formula	symmetry	functional	result
Mg₂Au₃Al	Cmmm	r2SCAN	elastic stiffness constant C11 174 GPa; elastic stiffness constant C12 55.8 GPa; elastic stiffness constant C13 93.8 GPa; elastic stiffness constant C22 146 GPa; elastic stiffness constant C23 95.4 GPa; elastic stiffness constant C33 120 GPa
Ba₂Zn₃	Cmce	r2SCAN	average QTAIM charge of Ba 0.99 e; average QTAIM charge of Zn -0.66 e